- Fd-3m LaRh2(110) on Pnma GeSe(001): r²SCAN+rVV10 with HSE06 band edges (remark: this method failed a lab check: a barrier's change between two metals on one substrate) electron barrier 0.954 eV, hole barrier 0.378 eV
- YSe on a β-Ga2O3 (100) substrate: r²SCAN with HSE06 band edges (remark: this method failed its lab check) electron barrier 0.26 eV, hole barrier 3.93 eV